Simulation summary

Crystal  Symmetry  Method  Result
MnCuGe  Cmcm  r²SCAN  unit cell volume (12 atoms) 166.2 Å³; volume per atom 13.85 Å³
wulfenite (PbMoO4)  I41/a  r2SCAN0  unit cell volume 355.2 Å³; number of atoms in the cell 24; volume per atom 14.80 Å³
Yb3PbO  Pm-3m  r²SCAN  unit cell volume 109.8 Å³; number of formula units Z 1
Sb2AsTe  R-3m  r²SCAN  unit cell volume (hexagonal axes) 332.4 Å³; number of formula units Z 3
Ti2RhZn  P4/mmm  r²SCAN  unit cell volume 59.96 Å³; number of atoms in the cell 4
B19 MoIr  -  PBEsol  unit cell volume (4 atoms) 58.07 Å³
Zr2Zn2Sn  P4/m  r²SCAN  unit cell volume (10 atoms) 192.6 Å³
CoIrO3  Pmn2_1  r2SCAN+U  unit cell volume 884.8 Å³; number of formula units Z 16; volume per atom 11.06 Å³
C54 titanium digermanide  -  r2SCAN+SOC  unit cell volume (Z = 8) 379.9 Å³; volume per atom 15.83 Å³
germanium monosulfide  R3m  optB88-vdW  unit cell volume (hexagonal axes) 129.8 Å³; number of formula units Z 3; volume per atom 21.63 Å³
RuTa2O7  P1  r2SCAN+rVV10  unit cell volume (20 atoms) 229.6 Å³
CeB2C2  Pbam  PBE  unit cell volume (Z = 4) 222.8 Å³; volume per atom 11.14 Å³
LuScNiGa  I4/mmm  SevenNet-0 (machine-learned potential)  unit cell volume 295.2 Å³; number of atoms in the cell 16; volume per atom 18.45 Å³
Ca4La3YZn4  Cm  HISS+SOC  unit cell volume (24 atoms) 749.3 Å³; volume per atom 31.22 Å³
K2Ba2SbBi  P4mm  CAM-B3LYP  unit cell volume 309.3 Å³; number of atoms in the cell 6; volume per atom 51.54 Å³
Sr2PrMn3O9  C2/c  PBE+U  unit cell volume (60 atoms) 706.8 Å³
AlIn5Sb6  P31m  PBEsol  unit cell volume 404.2 Å³; number of formula units Z 1
MgAu2Ga  P63/mmc  r²SCAN  unit cell volume (Z = 2) 144.7 Å³
Pt9AuSn2  P4/mmm  HSE06  unit cell volume (12 atoms) 192.1 Å³
BeCN2  I-4m2  r²SCAN  unit cell volume (Z = 2) 75.60 Å³
ScSeCl  Pmmn  MACE-MPA-0+D3(BJ) (machine-learned potential)  unit cell volume 145.4 Å³; number of formula units Z 2
Ti6VCrMn8  I4/mmm  HSE06  unit cell volume 395.4 Å³; number of formula units Z 2
Cs2HfCl4Br2  C2/m  vdW-DF3-opt1  unit cell volume 550.1 Å³; number of formula units Z 2; volume per atom 30.56 Å³
Ag2ZrSSe2  Cmc2_1  PBEsol  unit cell volume (Z = 4) 574.5 Å³
Zn16CrHf7O32  C2/m  r2SCANh  unit cell volume 1394 Å³; number of atoms in the cell 112; volume per atom 12.45 Å³
TiAuIn2  P4/mmm  r2SCAN+SOC  unit cell volume (Z = 1) 76.20 Å³
pyrite-type ruthenium diselenide  -  PET-OMAD-S (machine-learned potential)  unit cell volume 206.8 Å³; number of atoms in the cell 12
GaAlGe  Pnma  r²SCAN  unit cell volume (12 atoms) 238.9 Å³; volume per atom 19.91 Å³
KH2N  P21212  PBEsol  unit cell volume (8 atoms) 100.9 Å³
Na3In2GaO6  C2/m  r²SCAN  unit cell volume (Z = 2) 286.4 Å³
Sr2MnZn3Ge4  P-4m2  r²SCAN  unit cell volume 203.8 Å³; number of formula units Z 1
WAl3N4  P2/m  PET-OMat-S (machine-learned potential)  unit cell volume (8 atoms) 73.71 Å³